Calculations on Ge2RuI6 (C2/m) with r2SCAN+rVV10 yield a cell volume (18 atoms) of 609.7 Å³.
Calculations on HfCo4Ga3 (No. 123) with MACE-MPA-0 (machine-learned potential) yield a cell volume (Z = 1) of 102.3 Å³.
Calculations on C14H10O2N2Br2 (No. 2) with r2SCAN+rVV10 yield a cell volume of 325.2 Å³ and a number of formula units Z of 1.
With r2SCAN+rVV10, we obtain for Ti2SnO6 (No. 13) a cell volume (Z = 4) of 386.3 Å³.
Calculations on ZnCd2Te3 (No. 8) with GGA-PBEsol yield a cell volume of 383.8 Å³ and a number of formula units Z of 2.
Calculations on Li5GeS2 (No. 164) with r2SCAN+rVV10 yield a cell volume of 253.9 Å³, a number of atoms in the cell of 16 and a volume per atom of 15.87 Å³.
With GFN1-xTB (tight binding), we obtain for SiGe7 (R3) a cell volume (hexagonal axes, 24 atoms) of 533.2 Å³.
Calculations on sidorenkite (Na3Mn(CO3)(PO4)) with r2SCAN+U yield a cell volume (Z = 2) of 308.6 Å³ and a volume per atom of 11.87 Å³.
With MACE-MPA-0 (machine-learned potential), we obtain for β-U3O8 a cell volume (Z = 4) of 685.6 Å³.
With HISS, we obtain for Au3NbSeS2Te (Cm) a cell volume (16 atoms) of 442.1 Å³.
With r2SCAN+U, we obtain for K6CoF8 (R-3m) a cell volume (hexagonal axes) of 847.3 Å³, a number of formula units Z of 3 and a volume per atom of 18.83 Å³.
With r2SCAN+rVV10, we obtain for Cs2SiTe3 (No. 12) a cell volume (Z = 4) of 1092 Å³.
With r²SCAN, we obtain for Zr3Co2Cu (No. 123) a cell volume of 97.65 Å³ and a number of atoms in the cell of 6.
With PET-OMAD-S (machine-learned potential), we obtain for Ag9InGeBi (No. 156) a cell volume of 217.7 Å³ and a number of atoms in the cell of 12.
With r2SCAN+U, we obtain for In6PuO12 (No. 148) a cell volume (hexagonal axes, Z = 3) of 729.6 Å³.
Calculations on NdCdPO (No. 129) with r²SCAN yield a cell volume of 154.7 Å³ and a number of atoms in the cell of 8.